Calculated properties

CdIn$_{6}$Sb$_{4}$Se$_{4}$ (F$\bar{4}$3m)
functional: HSE06 hybrid DFT
remark: without spin-orbit coupling
calculated E$_{g}$: 0.22 eV

magnesium cyanamide (R$\bar{3}$m)
functional: GW (G0W0 from PBE)
calculated E$_{g}$: 6.04 eV

Li2Ag2HgF6 (C2/m)
functional: HSE06 hybrid DFT
calculated E$_{g}$: 2.52 eV

CaGaAsO (P6$_{3}$mc), [0001], [1$\bar{1}$00] shear strain component = +2.25%
functional: r2SCAN meta-GGA
calculated E$_{g}$: 2.10 eV

gallium(III) telluride (I4$_{1}$md)
functional: DFT (PBEsol)
calculated E$_{g}$: 0.85 eV
experiment: Ga2Te3 (sphalerite type, F-43m): band gap = 1.1 eV

Sr4BiAsI2 (P2/m)
functional: r2SCAN+rVV10
calculated E$_{g}$: 1.20 eV

AuAl5S8 (F-43m)
functional: HSE06 hybrid DFT
calculated E$_{g}$: 2.07 eV

CdGeSe$_{3}$ (C222$_{1}$)
functional: HSE06 hybrid DFT
calculated E$_{g}$: 2.37 eV